Simulation summary

Compound	Space group	Functional	Result
TiSi3O8	C2	MACE-MPA-0+D3(BJ) (machine-learned potential)	unit cell volume 386.0 Å³; number of formula units Z 2; volume per atom 16.08 Å³
Dy2Sb5	P21/m	r²SCAN+rVV10	unit cell volume 784.8 Å³; number of atoms in the cell 28